DFT results

monoclinic Tl4Sb2O5 (#8) by r2SCAN shifted to the HSE06 gap => refractive index at 589 nm in a direction 29° from the a axis 2.39, refractive index at 589 nm for light polarized along b 2.48, refractive index (589 nm, 35° from c) 2.48
Na2S2O6·2H2O (Pnma) by r²SCAN => bulk modulus K 26 GPa
(0001) hexagonal HgHf2Zr2N3 surface (#194) by r²SCAN => surface energy per unit area 1.61 J/m2
orthorhombic KGe3As3 (#62) by r2SCAN+rVV10 => bulk modulus K 21 GPa
monoclinic Fe2VSe4 (#8) by r²SCAN => volume 19.2 Å³/atom
orthorhombic BaIn2Se4 (#70), indium self-interstitial (In_i) by r2SCAN+rVV10 with HSE06 band edges (remark: further charges may be stable) => (3+/+) thermodynamic transition level above the valence band edge 0.28 eV, (3+/+) thermodynamic transition level below the conduction band edge 2.39 eV
La3CuZn (Cmcm) by r²SCAN => mass per unit volume 6.49 g cm⁻³
monoclinic Bi2(O2)F6 (#14) by r²SCAN => energy above the ground-state hull 95 meV atom⁻¹, atomization energy per atom 3.55 eV per atom, mass per unit volume 6.18 g cm⁻³, energy of formation including the spin-orbit interaction -1.884 eV per atom
rhombohedral LiV2O4 (#166) by r2SCAN+U => density of electronic states at εF 0.071 per eV per atom
monoclinic V(BF4)2 (#12) by r2SCAN+U+rVV10 => energy above the ground-state hull 37 meV atom⁻¹, mass per unit volume 2.96 g cm⁻³
cubic V6ZnAu (#200) by MACE-MPA-0 (machine-learned potential) => bulk modulus K 135 GPa
tetragonal ordered Sn0.125Ge0.75Si0.125 (#82), (001) plane strained biaxially by +3% by GFN1-xTB (tight binding) => E_strain 13.23 meV atom⁻¹, mean in-plane stress σ∥ (positive = tensile) 2.782 GPa